With r2SCAN meta-GGA, we obtain for V₂RuGa intermetallic in F4̄3m, no. 216 an imaginary part of the interband dielectric function at 0.5 eV of 1.8, an imaginary part of the interband dielectric function at 0.75 eV of 1.0, an imaginary part of the interband dielectric function at 1 eV of 5.0, an imaginary part of the interband dielectric function at 1.25 eV of 26, an imaginary part of the interband dielectric function at 1.5 eV of 33 and an imaginary part of the interband dielectric function at 2 eV of 37. With r2SCAN meta-GGA, we obtain for CaMg6NiO8 in P4/mmm a mean local plus induced spin moment per Ni atom of 1.86 μB.